Sc2CF2 in C2/m | DFT-HSE06 | theoretical E_g 2.18 eV
Nd3MoO7 in P212121 | DFT-HSE06 (remark: 4f levels left out) | theoretical E_g 1.98 eV
Cu2PuCl6 in P2_1/c | r²SCAN+U+rVV10 | theoretical E_g 0.63 eV
Zr7Ni6 in R-3m | DFT-r2SCAN | theoretical E_g 0.00 eV
wurtzite ZnSe in P63mc | DFT-HSE06 | theoretical E_g 2.46 eV; vs experiment: band gap = 2.8 eV (wurtzite, 0 K, direct)
Hg2Zn3S2Te3 in R3m, +1% biaxial strain in the (10-10) plane, other dimensions held | r²SCAN+rVV10 | theoretical E_g 0.00 eV
BiScO3 (bismuth scandium oxide) in C2/c | DFT-HSE06 | theoretical E_g 3.84 eV
V2Ru2SbAs in Pm | DFT-HSE06 | theoretical E_g 1.07 eV